We ran r2SCAN meta-GGA on Zr2TaTc4C3 (I4/mmm, no. 139) (remark: the magnetic order is undecided) and found that its magnetic moment is 0.38 μB per formula unit.